At the r²SCAN level, hcp Na shows a conventional cell volume of 75.48 Å³ and a number of atoms in the cell of 2. At the MACE-MPA-0 (machine-learned potential) level, orthorhombic Al2Ni (#71) (remark: doubtful) shows a conventional cell volume (6 atoms) of 79.74 Å³. At the r2SCAN+rVV10 level, tetragonal Sr2CaTi3O9 (#123) shows a conventional cell volume (Z = 1) of 175.1 Å³ and a volume per atom of 11.67 Å³. At the r²SCAN level, orthorhombic RhSn2 (#62) shows a conventional cell volume (Z = 4) of 242.4 Å³. According to r2SCAN+SOC, rhombohedral Sc2SiS (#166) has a conventional cell volume (hexagonal axes, Z = 3) of 230.5 Å³ and a volume per atom of 19.20 Å³. According to r2SCAN+D4, triclinic Si5N2S3Cl10 (#1) has a conventional cell volume of 518.0 Å³ and a number of formula units Z of 1. According to r²SCAN, K2ZnTe2 (Imm2) has a conventional cell volume (Z = 2) of 367.6 Å³ and a volume per atom of 36.76 Å³. According to GGA-PBEsol, Nb4W5Ta (P4/mmm) has a conventional cell volume of 164.8 Å³ and a number of formula units Z of 1.